Simulation summary

r2SCAN meta-GGA run on AlCoLa4 (P2_1/m, #11) finished: E_hull = 79 meV/atom, cohesive energy (E_coh) = 4.13 eV per atom, DOS at E_F = 0.97 per eV per atom, γ_band = 13.74 mJ/(mol K²), volumetric mass density = 6.16 g/cm3
PBEsol+DMFT run on hcp Ni (P63/mmc), +0.75% shear strain between [0001] and [1-100] finished: linear specific heat coefficient γ = 28.30 mJ/(mol K²) [lab value: unstrained Ni (Fm-3m): Sommerfeld coefficient 7.02 mJ/(mol K²) (low temperature, low-temperature heat capacity)]